NaCaTi2W2Co4GeAs5 (Pm)
functional: Slack's formula on r2SCAN's elastic constants
κL (Slack, 300 K): 6.0 W m-1 K-1

Hf3GeO8 (I-42m)
functional: Slack's formula on r2SCAN's elastic constants
κL (Slack, 300 K): 1.51 W m-1 K-1